SevenNet-0 (machine-learned potential) gives Pt6SiGe2 [#174] a cell volume of 141.1 Å³, a number of formula units Z of 1 and a volume per atom of 15.68 Å³. PET-OMat-S (machine-learned potential) predicts that Ni3PdSi4 [#6] has a unit cell volume (Z = 1) of 102.9 Å³. r2SCAN-L predicts that HfCu4Cd [F-43m] has a cell volume V of 345.0 Å³ and a number of atoms in the cell of 24. PET-OMAD-S (machine-learned potential) predicts that CaCd2Sb2 [C2/m] has a unit cell volume (10 atoms) of 278.3 Å³. vdW-DF2 gives Nb2Ti2CN2 [Imm2] a unit cell volume (Z = 2) of 173.3 Å³. PBEsol gives Pb2CGe [#160] a unit cell volume (hexagonal axes) of 295.0 Å³ and a number of formula units Z of 3. MACE-MPA-0 (machine-learned potential) predicts that NbCo3 [I4/mmm] has a unit cell volume (Z = 2) of 99.43 Å³. r²SCAN gives PaMnPb2S5 [#36] a volume of the conventional unit cell of 900.4 Å³ and a number of formula units Z of 4.